crystal	space group	functional	result
AlNOZn	R3m, No. 160	r2SCAN, harmonic, at constant volume	C$_v$ (r2SCAN, harmonic, T = 298 K) 69.2 J/(mol K)
NiScY	C2/m, No. 12	DFT-r2SCAN	energy above hull (E$_{hull}$) 51 meV per atom; cohesive energy of the solid 4.53 eV/atom; D(E$_F$) 0.81 per eV per atom; band value of the electronic specific heat coefficient 5.73 mJ/(mol K²); mass density 4.80 g/cm³
S$_3$SeSnTi	Pm, No. 6	PBEsol+DMFT	electronic heat capacity coefficient 1.692 mJ/(mol K²)
Ag$_2$Ca$_3$In$_7$	R-3m, No. 166	DFT-r2SCAN	energy above hull (E$_{hull}$) 95 meV per atom; cohesive energy of the solid 2.77 eV/atom; D(E$_F$) 0.36 per eV per atom; band value of the electronic specific heat coefficient 10.2 mJ/(mol K²); mass density 6.25 g/cm³
BaCo2Si	Pmmn	PBEsol+DMFT	electronic heat capacity coefficient 57.52 mJ/(mol K²)
AgBaGeMg$_2$	I4mm, No. 107	DFT-r2SCAN	energy above hull (E$_{hull}$) 62 meV per atom; cohesive energy of the solid 2.85 eV/atom; D(E$_F$) 0.41 per eV per atom; band value of the electronic specific heat coefficient 4.85 mJ/(mol K²); mass density 4.76 g/cm³
V₂CaBaO₇	Pnma, #62	DFT-r2SCAN	constant-volume heat capacity at 50 K 48 J/(mol K); constant-volume heat capacity at 100 K 104 J/(mol K); constant-volume heat capacity at 200 K 170 J/(mol K); constant-volume heat capacity at 298 K 206 J/(mol K); constant-volume heat capacity at 600 K 250 J/(mol K); constant-volume heat capacity at 1000 K 265 J/(mol K)
CaLaMgAl2Si3O12(OH)	P21/m	DFT-r2SCAN	constant-volume heat capacity at 50 K 33 J/(mol K); constant-volume heat capacity at 100 K 114 J/(mol K); constant-volume heat capacity at 200 K 260 J/(mol K); constant-volume heat capacity at 298 K 352 J/(mol K); constant-volume heat capacity at 600 K 473 J/(mol K); constant-volume heat capacity at 1000 K 515 J/(mol K)